At the PBEsol level, SiGe (space group Fmmm) shows a lowest q = 0 optical phonon frequency ν_opt (minus sign if imaginary) of 102.3 cm^-1.

At the r2SCAN+U level, RuCuLaBaO6 (space group I-4) shows a mean Bader charge on barium atoms of 1.58 e, a mean Bader charge on lanthanum atoms of 2.18 e, a mean Bader charge on copper atoms of 1.24 e, a mean Bader charge on ruthenium atoms of 2.06 e and a mean Bader charge on oxygen atoms of -1.18 e.

At the r2SCAN+rVV10 shifted to the HSE06 gap level, Pt2SnSe6 (space group C2/m) shows a computed onset energy in excess of the band gap Eg of 0.60 eV, an E_onset (direct absorption, α = 10/μm) of 1.97 eV, a coefficient of direct absorption for 589 nm light of 26 per μm and an ideal solar cell efficiency for a 0.5 μm thick absorber with direct absorption only of 16.2 %.

According to HSE06, Fe2OF3 (space group Imma) has a computed band gap Eg of 1.14 eV.

According to r2SCAN+rVV10, amorphous zirconium lanthanum hafnium oxynitride (La/(Zr+La+Hf) = 0.36, Hf/(Zr+La+Hf) = 0.27, N/(N+O) = 0.3) (remark: a learned potential made the glass) has a 300 K min. thermal conductivity (Cahill-Pohl) of 0.81 W m⁻¹ K⁻¹, a Cahill-Pohl lower limit to the thermal conductivity at high T of 0.89 W m⁻¹ K⁻¹, a speed of sound (longitudinal) of 4.76 km/s and a shear sound velocity of 2.46 km/s.

According to r²SCAN, Zn2IrMg4 (space group R-3m) has a spectral width of the indefinite-permittivity range of 0.00 eV and a mean interband ε″ (800–2500 nm) of 25.

At the r2SCAN+rVV10 with HSE06 band edges level, Bi on In's site in BiInTeS2 (space group P21/m) (remark: further charges may be stable) shows a ZPL energy for hole capture by the +1 charge state of 0.90 eV, a Franck–Condon relaxation energy on hole trapping by the +1 charge state of 0.74 eV, a mean energy of the phonons coupled to hole capture by a centre of charge +1 of 13 meV, a lower-bound estimate of the Huang–Rhys parameter S for hole trapping in charge state +1 of 55.2 and a classical hole capture barrier (q = +1) of 0.01 eV.

According to r2SCAN+rVV10, CePbK2S4 (space group P2/m) has a NN Ce–S separation of 2.70 Å, a NN Pb–S separation of 2.94 Å and a NN K–S separation of 3.11 Å.

At the r2SCAN+U level, Mn6O7F5 (space group Cm) shows an average volume per atom of 11.0 Å3/atom.

According to HSE06 with spin–orbit coupling, holes in MgCaSrBaSi2O8 (space group P3m1) has a thermopower S with 1e+18 carriers/cm³ at 300 K of 776 uV/K, a thermopower S with 1e+19 carriers/cm³ at 300 K of 577 uV/K, a thermopower S with 1e+20 carriers/cm³ at 300 K of 380 uV/K and a thermopower S with 1e+21 carriers/cm³ at 300 K of 188 uV/K.

According to PBEsol, FeCoSi (space group Pnma) has a net spin moment of 0.58 Bohr magnetons per atom.

At the r2SCAN+rVV10 level, C10H8N12O2Zn2 (space group C2/c) shows an E_above_hull of 204 meV per atom, a cohesive energy of 4.91 eV per atom and a calculated density of 2.24 g/cm³.

According to r2SCAN with HSE06 band edges, a La-on-Ba substitution in WBa2O3F4 (space group Cc) (Wyckoff position 4a (0, 0.12, 0)) (remark: further charges may be stable) has a (+1/0) level relative to the valence band maximum of 4.28 eV and a donor ionization energy (+1/0) of 1.02 eV.

At the SevenNet-l3i5 (machine-learned potential) level, AgYOS (space group R-3m) shows a ΔEf of -1.93 eV per atom.

At the r²SCAN level, Sn2PdSr2O8 (space group C2/m) (at 300 kelvin) shows a lattice contribution to the thermal conductivity of 10 W m⁻¹ K⁻¹, a κL (isotopically pure) of 10 W m⁻¹ K⁻¹, a lattice thermal conductivity of a polycrystal with 100 nm grains of 5.5 W m⁻¹ K⁻¹, a phononic thermal diffusivity of 4.7 mm²/s, an isochoric heat capacity Cv of 2.22 MJ/(m³ K) and a mode-heat-capacity-weighted average anharmonic linewidth as a percentage of frequency of 1.1.

According to r²SCAN, gamma-TiH (space group P42/mmc) has a NN Ti–H separation of 1.86 Å.

At the r2SCAN with HSE06 band edges level, Ge vacancy in Ag2HgGeS4 (space group Pc) (in the growth that favours it most) (remark: further charges may be stable) shows an E_f(q = +2, EF = E_VBM) of 0.24 eV, an E_f(q = 0, EF = E_VBM) of 1.97 eV, an E_f(q = -1, EF = E_VBM) of 3.27 eV, an E_f(q = -2, EF = E_VBM) of 4.05 eV, an E_f(q = -3, EF = E_VBM) of 6.37 eV and an E_f(q = -4, EF = E_VBM) of 7.97 eV.

According to r²SCAN, PbGe12Si11O48 (space group P1) has a calculated density of 3.69 g/cm³, a decomposition energy ΔEd (compound minus competing phases) of 110 meV per atom and a cohesive energy of 5.48 eV per atom.

According to HSE06, InCuBr4 (space group P-42c) has a computed Eg^dir of 2.57 eV and a computed band gap with SOC of 2.55 eV.

At the r²SCAN level, Al2Hf3 (space group P4_2/mnm) shows a mean phonon frequency ⟨ω⟩ for Hf atoms of 103 cm^-1 and a mean phonon frequency ⟨ω⟩ for Al atoms of 295 cm^-1.

At the r2SCAN+rVV10 shifted to the HSE06 gap level, SbF5 (antimony pentafluoride) (space group C2/c) shows a long-wavelength refractive index of 1.49, an electronic contribution to the dielectric constant of 2.22, a n(589 nm) of 1.50, a zero-frequency electronic birefringence Δn(0) of 0.027, a birefringence Δn at 589 nm of 0.029 and a νd of 72.

At the r²SCAN level, AgSrF4 (space group I4_1/a) shows an EFG tensor eigenvalue Vzz for Ag of -9.22 ×10²¹ V/m², a silver electric field gradient (EFG) asymmetry parameter of 0.00, an EFG tensor eigenvalue Vzz for Sr of 0.23 ×10²¹ V/m², a strontium electric field gradient (EFG) asymmetry parameter of 0.00, a magnitude of the Sr quadrupole coupling constant of 1.73 MHz and a highest NQR transition frequency for Sr of 0.288 MHz.

At the r2SCAN+U level, V2Y2O7 (space group P-1) shows a computed band gap Eg of 0.77 eV.

At the the study of adsorption in HSE06+D4 (starting from r2SCAN's structures) level, Pt4Y3Si4(121) (space group Immm) shows a HSE06-D4 adsorption energy of CO of -1.286 eV.